- Li2CN2 [I4/mmm], electrons: r2SCAN + SOC absolute Seebeck coefficient S(T = 300 K) at doping level N = 1e+18 cm⁻³ -483 μV/K, absolute Seebeck coefficient S(T = 300 K) at doping level N = 1e+19 cm⁻³ -288 μV/K, absolute Seebeck coefficient S(T = 300 K) at doping level N = 1e+20 cm⁻³ -119 μV/K, absolute Seebeck coefficient S(T = 300 K) at doping level N = 1e+21 cm⁻³ -37 μV/K
- Y2SnF8 [C2/m], electrons: r2SCAN + SOC absolute Seebeck coefficient S(T = 300 K) at doping level N = 1e+18 cm⁻³ -539 μV/K, absolute Seebeck coefficient S(T = 300 K) at doping level N = 1e+19 cm⁻³ -342 μV/K, absolute Seebeck coefficient S(T = 300 K) at doping level N = 1e+20 cm⁻³ -160 μV/K, absolute Seebeck coefficient S(T = 300 K) at doping level N = 1e+21 cm⁻³ -49 μV/K
- Ca2Mg2CuP3 [P63/mmc], electrons: r2SCAN + SOC (remark: The undoped crystal's own electrons and holes change the coefficient by 10 μV/K or more up to 10¹⁹ per cm³ at 900 K, and the second set's often at heavier doping and lower temperature too. Those values hang on the gap, and on giving electrons and holes the same relaxation time. r2SCAN usually makes a gap too narrow. HSE06 gives these bands a gap of 1.15 eV) absolute Seebeck coefficient S(T = 300 K) at doping level N = 1e+18 cm⁻³ -508 μV/K, absolute Seebeck coefficient S(T = 300 K) at doping level N = 1e+19 cm⁻³ -312 μV/K, absolute Seebeck coefficient S(T = 300 K) at doping level N = 1e+20 cm⁻³ -132 μV/K, absolute Seebeck coefficient S(T = 300 K) at doping level N = 1e+21 cm⁻³ -44 μV/K
- MgTa2N4 [Cmcm], holes: r2SCAN + SOC (remark: The undoped crystal's own electrons and holes change the coefficient by 10 μV/K or more up to 10¹⁸ per cm³ at 900 K, and the second set's often at heavier doping and lower temperature too. Those values hang on the gap, and on giving electrons and holes the same relaxation time. r2SCAN usually makes a gap too narrow. HSE06 gives these bands a gap of 1.29 eV) absolute Seebeck coefficient S(T = 300 K) at doping level N = 1e+18 cm⁻³ 392 μV/K, absolute Seebeck coefficient S(T = 300 K) at doping level N = 1e+19 cm⁻³ 204 μV/K, absolute Seebeck coefficient S(T = 300 K) at doping level N = 1e+20 cm⁻³ 72 μV/K, absolute Seebeck coefficient S(T = 300 K) at doping level N = 1e+21 cm⁻³ 64 μV/K
- Ti(PO4)F [C2/c], holes: r2SCAN + SOC absolute Seebeck coefficient S(T = 300 K) at doping level N = 1e+18 cm⁻³ 750 μV/K, absolute Seebeck coefficient S(T = 300 K) at doping level N = 1e+19 cm⁻³ 552 μV/K, absolute Seebeck coefficient S(T = 300 K) at doping level N = 1e+20 cm⁻³ 355 μV/K, absolute Seebeck coefficient S(T = 300 K) at doping level N = 1e+21 cm⁻³ 171 μV/K
- Li2CeN2 [P-3m1], electrons: r2SCAN + SOC (remark: The undoped crystal's own electrons and holes change the coefficient by 10 μV/K or more up to 10¹⁹ per cm³ at 900 K, and the second set's often at heavier doping and lower temperature too. Those values hang on the gap, and on giving electrons and holes the same relaxation time. r2SCAN usually makes a gap too narrow. HSE06 gives these bands a gap of 2.68 eV; The electrons are so heavy that they may hop rather than move in bands, which the calculation assumes) absolute Seebeck coefficient S(T = 300 K) at doping level N = 1e+18 cm⁻³ -823 μV/K, absolute Seebeck coefficient S(T = 300 K) at doping level N = 1e+19 cm⁻³ -624 μV/K, absolute Seebeck coefficient S(T = 300 K) at doping level N = 1e+20 cm⁻³ -426 μV/K, absolute Seebeck coefficient S(T = 300 K) at doping level N = 1e+21 cm⁻³ -228 μV/K
- MgHgSe2 [Pmn21], holes: r2SCAN + SOC (remark: The undoped crystal's own electrons and holes change the coefficient by 10 μV/K or more up to 10¹⁸ per cm³ at 900 K, and the second set's often at heavier doping and lower temperature too. Those values hang on the gap, and on giving electrons and holes the same relaxation time. r2SCAN usually makes a gap too narrow. HSE06 gives these bands a gap of 1.31 eV) absolute Seebeck coefficient S(T = 300 K) at doping level N = 1e+18 cm⁻³ 522 μV/K, absolute Seebeck coefficient S(T = 300 K) at doping level N = 1e+19 cm⁻³ 324 μV/K, absolute Seebeck coefficient S(T = 300 K) at doping level N = 1e+20 cm⁻³ 130 μV/K, absolute Seebeck coefficient S(T = 300 K) at doping level N = 1e+21 cm⁻³ 29 μV/K
- Te3SeO8 [P-1], electrons: r2SCAN + SOC absolute Seebeck coefficient S(T = 300 K) at doping level N = 1e+18 cm⁻³ -583 μV/K, absolute Seebeck coefficient S(T = 300 K) at doping level N = 1e+19 cm⁻³ -386 μV/K, absolute Seebeck coefficient S(T = 300 K) at doping level N = 1e+20 cm⁻³ -198 μV/K, absolute Seebeck coefficient S(T = 300 K) at doping level N = 1e+21 cm⁻³ -76 μV/K
- Cd4Te3S [Pmm2], electrons: HSE06 + SOC absolute Seebeck coefficient S(T = 300 K) at doping level N = 1e+18 cm⁻³ -220 μV/K, absolute Seebeck coefficient S(T = 300 K) at doping level N = 1e+19 cm⁻³ -75 μV/K, absolute Seebeck coefficient S(T = 300 K) at doping level N = 1e+20 cm⁻³ -21 μV/K
- SnGeO3 [P2_1/c], electrons: r2SCAN + SOC absolute Seebeck coefficient S(T = 300 K) at doping level N = 1e+18 cm⁻³ -431 μV/K, absolute Seebeck coefficient S(T = 300 K) at doping level N = 1e+19 cm⁻³ -238 μV/K, absolute Seebeck coefficient S(T = 300 K) at doping level N = 1e+20 cm⁻³ -83 μV/K, absolute Seebeck coefficient S(T = 300 K) at doping level N = 1e+21 cm⁻³ -27 μV/K
- Cd2Si2AsP3 [C2], holes: HSE06 + SOC absolute Seebeck coefficient S(T = 300 K) at doping level N = 1e+18 cm⁻³ 393 μV/K, absolute Seebeck coefficient S(T = 300 K) at doping level N = 1e+19 cm⁻³ 218 μV/K, absolute Seebeck coefficient S(T = 300 K) at doping level N = 1e+20 cm⁻³ 123 μV/K, absolute Seebeck coefficient S(T = 300 K) at doping level N = 1e+21 cm⁻³ 78 μV/K
- Bi3O2Se3 [I4/mmm], electrons: r2SCAN + SOC (remark: The undoped crystal's own electrons and holes change the coefficient by 10 μV/K or more up to 10¹⁸ per cm³ at 300 K, up to 10¹⁹ at 600 K and up to 10²⁰ at 900 K, and the second set's often at heavier doping and lower temperature too. Those values hang on the gap, and on giving electrons and holes the same relaxation time. r2SCAN usually makes a gap too narrow) absolute Seebeck coefficient S(T = 300 K) at doping level N = 1e+18 cm⁻³ -261 μV/K, absolute Seebeck coefficient S(T = 300 K) at doping level N = 1e+19 cm⁻³ -202 μV/K, absolute Seebeck coefficient S(T = 300 K) at doping level N = 1e+20 cm⁻³ -51 μV/K
- Sn(NH2)2F2 [C2/m], electrons: HSE06 + SOC absolute Seebeck coefficient S(T = 300 K) at doping level N = 1e+18 cm⁻³ -385 μV/K, absolute Seebeck coefficient S(T = 300 K) at doping level N = 1e+19 cm⁻³ -196 μV/K, absolute Seebeck coefficient S(T = 300 K) at doping level N = 1e+20 cm⁻³ -60 μV/K
- Ge2TeS2 [Cc], holes: r2SCAN + SOC absolute Seebeck coefficient S(T = 300 K) at doping level N = 1e+18 cm⁻³ 552 μV/K, absolute Seebeck coefficient S(T = 300 K) at doping level N = 1e+19 cm⁻³ 356 μV/K, absolute Seebeck coefficient S(T = 300 K) at doping level N = 1e+20 cm⁻³ 179 μV/K, absolute Seebeck coefficient S(T = 300 K) at doping level N = 1e+21 cm⁻³ 65 μV/K
- ZnGaAlTe4 [I-4], holes: r2SCAN + SOC absolute Seebeck coefficient S(T = 300 K) at doping level N = 1e+18 cm⁻³ 484 μV/K, absolute Seebeck coefficient S(T = 300 K) at doping level N = 1e+19 cm⁻³ 289 μV/K, absolute Seebeck coefficient S(T = 300 K) at doping level N = 1e+20 cm⁻³ 119 μV/K, absolute Seebeck coefficient S(T = 300 K) at doping level N = 1e+21 cm⁻³ 37 μV/K
- Bi2TiO5 [Cmc2_1], electrons: HSE06 + SOC absolute Seebeck coefficient S(T = 300 K) at doping level N = 1e+18 cm⁻³ -442 μV/K, absolute Seebeck coefficient S(T = 300 K) at doping level N = 1e+19 cm⁻³ -250 μV/K, absolute Seebeck coefficient S(T = 300 K) at doping level N = 1e+20 cm⁻³ -95 μV/K, absolute Seebeck coefficient S(T = 300 K) at doping level N = 1e+21 cm⁻³ -17 μV/K
- Na2AgAs [Cmcm], holes: r2SCAN + SOC (remark: The undoped crystal's own electrons and holes change the coefficient by 10 μV/K or more up to 10¹⁸ per cm³ at 900 K, and the second set's often at heavier doping and lower temperature too. Those values hang on the gap, and on giving electrons and holes the same relaxation time. r2SCAN usually makes a gap too narrow. HSE06 gives these bands a gap of 1.22 eV) absolute Seebeck coefficient S(T = 300 K) at doping level N = 1e+18 cm⁻³ 549 μV/K, absolute Seebeck coefficient S(T = 300 K) at doping level N = 1e+19 cm⁻³ 356 μV/K, absolute Seebeck coefficient S(T = 300 K) at doping level N = 1e+20 cm⁻³ 185 μV/K, absolute Seebeck coefficient S(T = 300 K) at doping level N = 1e+21 cm⁻³ 49 μV/K
- Hf2TlC [P6_3/mmc], holes: HSE06 + SOC absolute Seebeck coefficient S(T = 300 K) at doping level N = 1e+18 cm⁻³ 1 μV/K, absolute Seebeck coefficient S(T = 300 K) at doping level N = 1e+19 cm⁻³ 1 μV/K
- Sr2CaMgSe4 [P2/m], electrons: r2SCAN + SOC absolute Seebeck coefficient S(T = 300 K) at doping level N = 1e+18 cm⁻³ -464 μV/K, absolute Seebeck coefficient S(T = 300 K) at doping level N = 1e+19 cm⁻³ -273 μV/K, absolute Seebeck coefficient S(T = 300 K) at doping level N = 1e+20 cm⁻³ -118 μV/K, absolute Seebeck coefficient S(T = 300 K) at doping level N = 1e+21 cm⁻³ -32 μV/K
- In2TeO6 [P321], electrons: r2SCAN + SOC absolute Seebeck coefficient S(T = 300 K) at doping level N = 1e+18 cm⁻³ -312 μV/K, absolute Seebeck coefficient S(T = 300 K) at doping level N = 1e+19 cm⁻³ -135 μV/K, absolute Seebeck coefficient S(T = 300 K) at doping level N = 1e+20 cm⁻³ -35 μV/K
- LaF3 [P6_3cm], holes: HSE06 + SOC absolute Seebeck coefficient S(T = 300 K) at doping level N = 1e+18 cm⁻³ 615 μV/K, absolute Seebeck coefficient S(T = 300 K) at doping level N = 1e+19 cm⁻³ 417 μV/K, absolute Seebeck coefficient S(T = 300 K) at doping level N = 1e+20 cm⁻³ 228 μV/K, absolute Seebeck coefficient S(T = 300 K) at doping level N = 1e+21 cm⁻³ 86 μV/K
- rhombohedral AgBiSe2 [R-3m], holes: r2SCAN + SOC (remark: The undoped crystal's own electrons and holes change the coefficient by 10 μV/K or more up to 10¹⁸ per cm³ at 300 K, up to 10¹⁹ at 600 K and up to 10²⁰ at 900 K, and the second set's often at heavier doping and lower temperature too. Those values hang on the gap, and on giving electrons and holes the same relaxation time. r2SCAN usually makes a gap too narrow. HSE06 gives these bands a gap of 0.38 eV) absolute Seebeck coefficient S(T = 300 K) at doping level N = 1e+18 cm⁻³ 526 μV/K, absolute Seebeck coefficient S(T = 300 K) at doping level N = 1e+19 cm⁻³ 372 μV/K, absolute Seebeck coefficient S(T = 300 K) at doping level N = 1e+20 cm⁻³ 196 μV/K, absolute Seebeck coefficient S(T = 300 K) at doping level N = 1e+21 cm⁻³ 70 μV/K
- Mg2TeSe [I-42d], holes: r2SCAN + SOC absolute Seebeck coefficient S(T = 300 K) at doping level N = 1e+18 cm⁻³ 556 μV/K, absolute Seebeck coefficient S(T = 300 K) at doping level N = 1e+19 cm⁻³ 363 μV/K, absolute Seebeck coefficient S(T = 300 K) at doping level N = 1e+20 cm⁻³ 200 μV/K, absolute Seebeck coefficient S(T = 300 K) at doping level N = 1e+21 cm⁻³ 85 μV/K
- LaMgGa [P-62m], electrons: HSE06 + SOC absolute Seebeck coefficient S(T = 300 K) at doping level N = 1e+18 cm⁻³ -14 μV/K, absolute Seebeck coefficient S(T = 300 K) at doping level N = 1e+19 cm⁻³ -15 μV/K, absolute Seebeck coefficient S(T = 300 K) at doping level N = 1e+20 cm⁻³ -25 μV/K, absolute Seebeck coefficient S(T = 300 K) at doping level N = 1e+21 cm⁻³ -36 μV/K